Zn3BeS4 (R3m) by HSE06 hybrid DFT => theoretical smallest direct gap 3.88 eV
AuBi2O4Pr (#123) by HSE06 hybrid DFT (remark: 4f levels left out) => theoretical smallest direct gap 1.25 eV
SSc2Se2 (#12) by HSE06 hybrid DFT => theoretical smallest direct gap 2.08 eV, ρ 3.94 g cm⁻³, energy relative to competing phases 24 meV atom⁻¹
K2ZrAs2Se6 (P-3) by HSE06 hybrid DFT => theoretical smallest direct gap 2.30 eV